First-principles data

When electrons in the conduction band of orthorhombic ScInTe3 (Cmc2_1, #36) is calculated with r²SCAN+SOC (remark: The undoped crystal's own electrons and holes change the coefficient by 10 μV/K or more up to 10¹⁸ per cm³ at 600 K and up to 10¹⁹ at 900 K, and the second set's often at heavier doping and lower temperature too. Those values hang on the gap, and on giving electrons and holes the same relaxation time. r2SCAN usually makes a gap too narrow. HSE06 gives these bands a gap of 0.86 eV), the (S²σ/τ)_max at T = 300 K is 13 ×10¹⁰ W/(m K² s), the (S²σ/τ)_max at T = 600 K is 26 ×10¹⁰ W/(m K² s) and the (S²σ/τ)_max at T = 900 K is 37 ×10¹⁰ W/(m K² s).

When tetragonal BaCu2InSn (I-4m2, #119) is calculated with r2SCAN, the crystallographic density Dx is 7.006 g cm⁻³, the average nearest-neighbor distance is 2.845 angstrom, the cell length a is 4.549 angstrom, the unit cell dimension c is 11.41 angstrom and the average distance from the Cu site to its 5 nearest neighbors is 2.722 angstrom.